Crystal & Space group & System & Functional & Remark & 300 K Seebeck coefficient when doped to 1e+18 carriers per cubic centimeter [μV K⁻¹] & 300 K Seebeck coefficient when doped to 1e+19 carriers per cubic centimeter [μV K⁻¹] & 300 K Seebeck coefficient when doped to 1e+20 carriers per cubic centimeter [μV K⁻¹] & 300 K Seebeck coefficient when doped to 1e+21 carriers per cubic centimeter [μV K⁻¹] \\
\hline
Ge1 S4 Sc2 & Pnma & conduction electrons & r2SCAN+SOC & - & -540 & -344 & -171 & -58 \\
coloradoite (mercury telluride) & - & p-type transport & r2SCAN+SOC & The undoped crystal's own electrons and holes change the coefficient by 10 μV/K or more up to 10¹⁹ per cm³ at 300 K, up to 10¹⁹ at 600 K and up to 10²⁰ at 900 K, and the second set's often at heavier doping and lower temperature too. Those values, of which some even have their sign reversed, hang on the gap, and on giving electrons and holes the same relaxation time. r2SCAN can close a real gap. HSE06 gives these bands no gap & -20 & 131 & 82 & 26 \\
Hf2 Mg1 O5 & Cmcm & conduction electrons & HSE06+SOC & - & -402 & -212 & -85 & -44 \\
Ag2 Hg1 S2 Se2 Si1 & Fmm2 & p-type transport & HSE06+SOC & - & 530 & 334 & 159 & 47 \\
LiMgPO4 & Pnma & holes & r2SCAN+SOC & - & 649 & 451 & 259 & 109 \\
Ir1 P1 Sr1 & P2$_1$3 & p-type transport & HSE06+SOC & - & 4 & 4 & 4 & 5 \\
K2 O7 Se2 & C2/c & p-type transport & r2SCAN+SOC & The holes are so heavy that they may hop rather than move in bands, which the calculation assumes & 779 & 580 & 382 & 185 \\
As1 Be2 P3 Si2 & C2 & conduction electrons & HSE06+SOC & - & -383 & -202 & -93 & -35 \\